First-principles data

- Nb2CAs MAX phase (#194): PBE0 unit cell volume 112.8 Å³, number of formula units Z 2
- ordered GaAs0.75P0.25 (#215): PBE+D3 unit cell volume (8 atoms) 183.0 Å³
- ScPt5As (#123): r2SCAN unit cell volume 113.5 Å³, number of formula units Z 1
- ScInGa2O6 (P-3m1): MACE-MPA-0+D3(BJ) (machine-learned potential) unit cell volume (Z = 1) 114.8 Å³
- KBS2 (C2/c): r2SCAN unit cell volume (16 atoms) 356.2 Å³, volume per atom 22.26 Å³
- CuAl2PSe2 (#22): PBEsol (remark: doubtful: it relaxed to a cell whose proportions differ from the given one's by over 8%) unit cell volume (24 atoms) 506.5 Å³
- AgNbO3 (#161): r2SCAN unit cell volume (hexagonal axes, Z = 6) 368.4 Å³
- Ti3InBi (#139): r2SCAN+rVV10 unit cell volume 399.2 Å³, number of atoms in the cell 20
- CuSeO4 (#85): r2SCAN unit cell volume (12 atoms) 177.2 Å³, volume per atom 14.77 Å³
- Sc4SeS4 (#2): r2SCAN unit cell volume 357.7 Å³, number of atoms in the cell 18
- Li2Ni2CS (#99): PBEsol unit cell volume 72.70 Å³, number of formula units Z 1
- NbV2Al (#139): TM unit cell volume (Z = 4) 240.0 Å³